DFT results

CrMg6 in Fm-3m by GGA-PBEsol (remark: not the ground state) -> unit cell volume (28 atoms) 636.1 Å³
Na6BaBr8 in Fm-3m by r2SCAN+rVV10 -> unit cell volume 1724 Å³, number of atoms in the cell 60
rhombohedral ordered GaTe$_{0.5}$Se$_{0.5}$ in R3m by PBEsol+D3 -> unit cell volume (hexagonal axes) 322.3 Å³, number of atoms in the cell 12
tetragonal Ni$_{2}$Si$_{2}$Zr in I4/mmm by r²SCAN -> unit cell volume (Z = 2) 135.7 Å³
monoclinic BrI$_{6}$K in C2/m by GGA-PBEsol -> unit cell volume 735.5 Å³, number of atoms in the cell 16
rhombohedral Ba$_{2}$BiO$_{6}$Pb in R-3 by r²SCAN -> unit cell volume (hexagonal axes, 30 atoms) 485.7 Å³
trigonal NNbZr in P3m1 by GGA-PBEsol -> unit cell volume (Z = 1) 43.69 Å³, volume per atom 14.56 Å³
monoclinic NbO$_{3}$Tl in C2/m by r²SCAN -> unit cell volume 668.4 Å³, number of atoms in the cell 40
orthorhombic GeO$_{4}$Si in Pmmm by GGA-PBEsol -> unit cell volume 103.8 Å³, number of formula units Z 2, volume per atom 8.646 Å³
orthorhombic NO$_{2}$ScTi in Imma by GGA-PBEsol -> unit cell volume 211.0 Å³, number of formula units Z 4
trigonal Pb$_{2}$S$_{3}$Sr in P-3m1 by PET-MAD-S 1.6 (machine-learned potential) -> unit cell volume (6 atoms) 162.9 Å³
PtPd3 in Cmmm by r²SCAN -> unit cell volume 120.2 Å³, number of formula units Z 2
tetragonal Bi$_{2}$BrO$_{4}$Tm in P4/mmm by HSE -> unit cell volume (8 atoms) 137.4 Å³, volume per atom 17.18 Å³
monoclinic Cd$_{5}$SeTe$_{4}$ in Cm by PET-OMAD-S (machine-learned potential) -> unit cell volume 659.6 Å³, number of formula units Z 2, volume per atom 32.98 Å³
tetragonal AgBaIn$_{2}$Rh in I4mm by GGA-PBE -> unit cell volume (10 atoms) 263.1 Å³, volume per atom 26.31 Å³
full-Heusler InNi$_{2}$Zr by AM05 -> unit cell volume (Z = 4) 241.5 Å³
monoclinic H$_{2}$MnO$_{2}$ in C2/m by r2SCAN+rVV10 -> unit cell volume 86.52 Å³, number of atoms in the cell 10, volume per atom 8.652 Å³
orthorhombic In$_{2}$Li$_{2}$Se$_{4}$Si in Ibam by r2SCAN+rVV10 -> unit cell volume 892.1 Å³, number of atoms in the cell 36, volume per atom 24.78 Å³
orthorhombic Nb$_{2}$PdTa$_{2}$ in Fmmm by r²SCAN -> unit cell volume (20 atoms) 346.8 Å³
tetragonal Bi$_{4}$Ta$_{3}$ in I4/mmm by r²SCAN -> unit cell volume 370.8 Å³, number of formula units Z 2
orthorhombic InPPt$_{2}$ in Pmn2$_{1}$ by GGA-PBEsol -> unit cell volume 134.5 Å³, number of formula units Z 2, volume per atom 16.81 Å³
CaCdO2 in I41/amd by r²SCAN -> unit cell volume 213.6 Å³, number of atoms in the cell 16
MgBe2Zn2S5 in R3m by r²SCAN -> unit cell volume (hexagonal axes) 542.5 Å³, number of formula units Z 3, volume per atom 18.08 Å³
A-site-ordered perovskite Cr$_{4}$Cu$_{3}$LaO$_{12}$ by r2SCANh -> unit cell volume (40 atoms) 388.4 Å³, volume per atom 9.710 Å³
GaBiTe2H2 in Pmm2 by GGA-PBE -> unit cell volume (6 atoms) 141.3 Å³
Au2Ca2BiSb in P-4m2 by WC -> unit cell volume 155.7 Å³, number of formula units Z 1
CePaSi2O8 in I-4m2 by r²SCAN -> unit cell volume (24 atoms) 309.4 Å³, volume per atom 12.89 Å³
hexagonal Mn$_{2}$Os$_{3}$Si in P-62m by r²SCAN -> unit cell volume 81.06 Å³, number of atoms in the cell 6, volume per atom 13.51 Å³
monoclinic LiMg$_{3}$Rh$_{4}$Zn$_{4}$ in Cm by r²SCAN -> unit cell volume 341.2 Å³, number of atoms in the cell 24
monoclinic ordered BaGa$_{2}$Te$_{1.5}$Se$_{2.5}$ in Pm by GGA-PBEsol -> unit cell volume (14 atoms) 425.1 Å³, volume per atom 30.37 Å³
monoclinic Np$_{2}$PaRb$_{3}$Te$_{6}$ in C2/m by r2SCAN+rVV10 -> unit cell volume (24 atoms) 921.6 Å³
tetragonal Al$_{4}$FeRu$_{2}$Si in P4/mmm by r²SCAN -> unit cell volume (Z = 1) 103.4 Å³